orthorhombic Na2 O8 P1 Tb1 W1 in Ibca | r2SCAN | mean Bader basin volume (Na): 9.9 Å³ | mean Bader basin volume (Tb): 13.0 Å³ | mean Bader basin volume (W): 11.8 Å³ | mean Bader basin volume (P): 2.7 Å³ | mean Bader basin volume (O): 17.5 Å³
TiCuB in Cmcm | r2SCAN | mean Bader basin volume (Ti): 9.0 Å³ | mean Bader basin volume (Cu): 13.7 Å³ | mean Bader basin volume (B): 9.7 Å³
orthorhombic Eu1 Pt1 Sn1 in Pnma | r2SCAN | mean Bader basin volume (Eu): 19.6 Å³ | mean Bader basin volume (Pt): 27.8 Å³ | mean Bader basin volume (Sn): 22.6 Å³
triclinic Ba1 Cu1 F8 Pd2 in P1̄ | r2SCAN+U | mean Bader basin volume (Ba): 24.9 Å³ | mean Bader basin volume (Cu): 9.2 Å³ | mean Bader basin volume (Pd): 17.9 Å³ | mean Bader basin volume (F): 13.6 Å³